With r2SCAN+U, we obtain for YMo2F11 (Ibam) a heat of formation of -3.20 eV per atom. With r2SCAN+U, we obtain for NpMg2CaO6 (R3) a site-projected magnetic moment of Np of 1.08 μ_B.